With r2SCAN, we obtain for tetragonal Ag4PdZn5 (P4/mmm, tetragonal) (remark: metallic, and in good metals electrons carry most of the heat) a bulk over shear modulus of 4.68, a longitudinal sound speed of 3.95 km/s, a transverse sound speed of 1.61 km/s, a mean sound speed of 1.83 km/s, a Debye temperature of 220 K and a minimum lattice thermal conductivity of 0.65 W/(m K).
With r2SCAN+U, we obtain for Mg3Fe4V6O24 (P-1) a bulk over shear modulus of 2.10, a longitudinal sound speed of 6.70 km/s, a transverse sound speed of 3.61 km/s, a mean sound speed of 4.03 km/s, a Debye temperature of 518 K and a minimum lattice thermal conductivity of 1.4 W/(m K).
With r2SCAN+rVV10, we obtain for orthorhombic Sb3SeSn4 (Cmmm, orthorhombic) (remark: metallic, and in good metals electrons carry most of the heat) a bulk over shear modulus of 2.05, a longitudinal sound speed of 3.79 km/s, a transverse sound speed of 2.06 km/s, a mean sound speed of 2.30 km/s, a Debye temperature of 226 K and a minimum lattice thermal conductivity of 0.48 W/(m K).
With r2SCAN, we obtain for orthorhombic Ag4AlLa (Cmmm, orthorhombic) (remark: metallic, and in good metals electrons carry most of the heat) a bulk over shear modulus of 2.49, a longitudinal sound speed of 4.09 km/s, a transverse sound speed of 2.09 km/s, a mean sound speed of 2.35 km/s, a Debye temperature of 255 K and a minimum lattice thermal conductivity of 0.61 W/(m K).
Calculations on trigonal GeHgTe (P3m1, trigonal) with r2SCAN+rVV10 (remark: metallic, and in good metals electrons carry most of the heat) yield a bulk over shear modulus of 1.80, a longitudinal sound speed of 2.25 km/s, a transverse sound speed of 1.27 km/s, a mean sound speed of 1.41 km/s, a Debye temperature of 140 K and a minimum lattice thermal conductivity of 0.30 W/(m K).
With r2SCAN, we obtain for monoclinic Ag3BiCd2O6 (C2/m, monoclinic) a bulk over shear modulus of 4.85, a longitudinal sound speed of 4.17 km/s, a transverse sound speed of 1.68 km/s, a mean sound speed of 1.90 km/s, a Debye temperature of 226 K and a minimum lattice thermal conductivity of 0.67 W/(m K).
With r2SCAN+rVV10, we obtain for monoclinic S2Se3Sn6Te (C2/m, monoclinic) (remark: metallic, and in good metals electrons carry most of the heat) a bulk over shear modulus of 1.89, a longitudinal sound speed of 3.41 km/s, a transverse sound speed of 1.90 km/s, a mean sound speed of 2.12 km/s, a Debye temperature of 209 K and a minimum lattice thermal conductivity of 0.44 W/(m K).
Calculations on Sr5(BO3)3Br (C2221) with r2SCAN yield a bulk over shear modulus of 2.94, a longitudinal sound speed of 5.10 km/s, a transverse sound speed of 2.47 km/s, a mean sound speed of 2.77 km/s, a Debye temperature of 335 K and a minimum lattice thermal conductivity of 0.92 W/(m K).
Calculations on tetragonal Ba2ClInO3 (P4/nmm, tetragonal) with r2SCAN yield a bulk over shear modulus of 2.01, a longitudinal sound speed of 4.54 km/s, a transverse sound speed of 2.48 km/s, a mean sound speed of 2.77 km/s, a Debye temperature of 307 K and a minimum lattice thermal conductivity of 0.73 W/(m K).
With r2SCAN+rVV10, we obtain for NbSiTe (P4/nmm) (remark: metallic, and in good metals electrons carry most of the heat) a bulk over shear modulus of 1.66, a longitudinal sound speed of 4.06 km/s, a transverse sound speed of 2.35 km/s, a mean sound speed of 2.61 km/s, a Debye temperature of 281 K and a minimum lattice thermal conductivity of 0.64 W/(m K).
Calculations on tetragonal BaO16Ti8 (I-4, tetragonal) with r2SCAN+U yield a bulk over shear modulus of 3.64, a longitudinal sound speed of 6.74 km/s, a transverse sound speed of 3.03 km/s, a mean sound speed of 3.41 km/s, a Debye temperature of 441 K and a minimum lattice thermal conductivity of 1.3 W/(m K).
With r2SCAN, we obtain for monoclinic Cu2Si2Sr3 (C2/m, monoclinic) (remark: metallic, and in good metals electrons carry most of the heat) a bulk over shear modulus of 1.99, a longitudinal sound speed of 4.17 km/s, a transverse sound speed of 2.29 km/s, a mean sound speed of 2.55 km/s, a Debye temperature of 257 K and a minimum lattice thermal conductivity of 0.56 W/(m K).
Calculations on cubic BiCu6Y12 (Im-3, cubic) with r2SCAN (remark: metallic, and in good metals electrons carry most of the heat) yield a bulk over shear modulus of 2.49, a longitudinal sound speed of 3.87 km/s, a transverse sound speed of 1.98 km/s, a mean sound speed of 2.22 km/s, a Debye temperature of 223 K and a minimum lattice thermal conductivity of 0.50 W/(m K).
Calculations on monoclinic CrS4Ti2 (C2/m, monoclinic) with r2SCAN yield a bulk over shear modulus of 1.39, a longitudinal sound speed of 6.22 km/s, a transverse sound speed of 3.77 km/s, a mean sound speed of 4.16 km/s, a Debye temperature of 482 K and a minimum lattice thermal conductivity of 1.2 W/(m K).
With r2SCAN, we obtain for MgB2C2 (Cmce) a bulk over shear modulus of 1.48, a longitudinal sound speed of 11.3 km/s, a transverse sound speed of 6.77 km/s, a mean sound speed of 7.49 km/s, a Debye temperature of 1053 K and a minimum lattice thermal conductivity of 3.1 W/(m K).
With r2SCAN, we obtain for trigonal Ca3Cu2Mg2P4 (P-3m1, trigonal) a bulk over shear modulus of 1.38, a longitudinal sound speed of 6.57 km/s, a transverse sound speed of 3.99 km/s, a mean sound speed of 4.41 km/s, a Debye temperature of 486 K and a minimum lattice thermal conductivity of 1.1 W/(m K).
With r2SCAN, we obtain for monoclinic AgPd2Te2 (C2/m, monoclinic) (remark: metallic, and in good metals electrons carry most of the heat) a bulk over shear modulus of 4.94, a longitudinal sound speed of 2.73 km/s, a transverse sound speed of 1.09 km/s, a mean sound speed of 1.24 km/s, a Debye temperature of 131 K and a minimum lattice thermal conductivity of 0.35 W/(m K).
Calculations on Ti3Ir4In (P4/mmm) with r2SCAN (remark: metallic, and in good metals electrons carry most of the heat) yield a bulk over shear modulus of 2.34, a longitudinal sound speed of 5.13 km/s, a transverse sound speed of 2.68 km/s, a mean sound speed of 2.99 km/s, a Debye temperature of 359 K and a minimum lattice thermal conductivity of 0.95 W/(m K).
With r2SCAN, we obtain for tetragonal Al5HfPd4 (P4/mmm, tetragonal) (remark: metallic, and in good metals electrons carry most of the heat) a bulk over shear modulus of 2.50, a longitudinal sound speed of 5.42 km/s, a transverse sound speed of 2.77 km/s, a mean sound speed of 3.10 km/s, a Debye temperature of 374 K and a minimum lattice thermal conductivity of 1.0 W/(m K).
With r2SCAN+rVV10, we obtain for monoclinic BrNdS (P21/c, monoclinic) a bulk over shear modulus of 2.08, a longitudinal sound speed of 3.82 km/s, a transverse sound speed of 2.07 km/s, a mean sound speed of 2.31 km/s, a Debye temperature of 226 K and a minimum lattice thermal conductivity of 0.48 W/(m K).
Calculations on monoclinic GaNiO4Zn (C2/c, monoclinic) with r2SCAN+U yield a bulk over shear modulus of 2.44, a longitudinal sound speed of 6.98 km/s, a transverse sound speed of 3.59 km/s, a mean sound speed of 4.03 km/s, a Debye temperature of 555 K and a minimum lattice thermal conductivity of 1.7 W/(m K).
With r2SCAN+rVV10, we obtain for monoclinic La6SeSi2Te3 (C2/m, monoclinic) (remark: metallic, and in good metals electrons carry most of the heat) a bulk over shear modulus of 1.79, a longitudinal sound speed of 4.27 km/s, a transverse sound speed of 2.41 km/s, a mean sound speed of 2.68 km/s, a Debye temperature of 252 K and a minimum lattice thermal conductivity of 0.50 W/(m K).
With r2SCAN, we obtain for trigonal La3N2Se (P-3m1, trigonal) (remark: metallic, and in good metals electrons carry most of the heat) a bulk over shear modulus of 1.93, a longitudinal sound speed of 5.13 km/s, a transverse sound speed of 2.84 km/s, a mean sound speed of 3.16 km/s, a Debye temperature of 338 K and a minimum lattice thermal conductivity of 0.78 W/(m K).
Calculations on CeCuSi (P63/mmc) with r2SCAN (remark: metallic, and in good metals electrons carry most of the heat) yield a bulk over shear modulus of 1.52, a longitudinal sound speed of 4.88 km/s, a transverse sound speed of 2.89 km/s, a mean sound speed of 3.21 km/s, a Debye temperature of 349 K and a minimum lattice thermal conductivity of 0.79 W/(m K).